Computed values

When LaZn3N3 (P63/mmc) (at 300 K) is calculated with r2SCAN meta-GGA, the a-axis κph within one 100 nm crystallite is 2.6 W/m·K, the single-grain lattice thermal conductivity κl (b axis, 100 nm grain) is 2.6 W/m·K and the lattice thermal conductivity κL of an individual 100 nm crystallite along the c axis is 2.4 W/m·K.
When Ca3Sc2(SeO3)6 (R-3c, rhombohedral) (temperature: 600 K) is calculated with r2SCAN meta-GGA, the a-axis κph within one 100 nm crystallite is 1.1 W/m·K, the single-grain lattice thermal conductivity κl (b axis, 100 nm grain) is 1.1 W/m·K and the lattice thermal conductivity κL of an individual 100 nm crystallite along the c axis is 0.82 W/m·K.
When Tb2Cu(SO4)2(TeO3)2 (P-1, triclinic) (temperature: 600 K) is calculated with r2SCAN meta-GGA, the a-axis κph within one 100 nm crystallite is 1.4 W/m·K, the single-grain lattice thermal conductivity κl (b axis, 100 nm grain) is 0.97 W/m·K and the lattice thermal conductivity κL of an individual 100 nm crystallite along the c axis is 1.0 W/m·K.
We ran r2SCAN meta-GGA on Ca3MoN4 (Pmn21, orthorhombic) (temperature: 600 K) and found that its a-axis κph within one 100 nm crystallite is 3.8 W/m·K, its single-grain lattice thermal conductivity κl (b axis, 100 nm grain) is 2.6 W/m·K and its lattice thermal conductivity κL of an individual 100 nm crystallite along the c axis is 5.0 W/m·K.
When SmEr3S6 (P21/m, monoclinic) (temperature: 600 K) is calculated with r2SCAN meta-GGA, the a-axis κph within one 100 nm crystallite is 1.0 W/m·K, the single-grain lattice thermal conductivity κl (b axis, 100 nm grain) is 1.8 W/m·K and the lattice thermal conductivity κL of an individual 100 nm crystallite along the c axis is 1.3 W/m·K.
When ZnInAlTe4 (I-4, tetragonal) (temperature: 600 K) is calculated with r2SCAN+rVV10, the a-axis κph within one 100 nm crystallite is 1.4 W/m·K, the single-grain lattice thermal conductivity κl (b axis, 100 nm grain) is 1.4 W/m·K and the lattice thermal conductivity κL of an individual 100 nm crystallite along the c axis is 1.6 W/m·K.
We ran r2SCAN+rVV10 on TlTmSe2 (R-3m, rhombohedral) (temperature: 300 K) and found that its a-axis κph within one 100 nm crystallite is 1.4 W/m·K, its single-grain lattice thermal conductivity κl (b axis, 100 nm grain) is 1.4 W/m·K and its lattice thermal conductivity κL of an individual 100 nm crystallite along the c axis is 0.87 W/m·K.
We ran r2SCAN+rVV10 on KLaTe2 (R-3m) (at 300 K) and found that its a-axis κph within one 100 nm crystallite is 2.8 W/m·K, its single-grain lattice thermal conductivity κl (b axis, 100 nm grain) is 2.8 W/m·K and its lattice thermal conductivity κL of an individual 100 nm crystallite along the c axis is 1.4 W/m·K.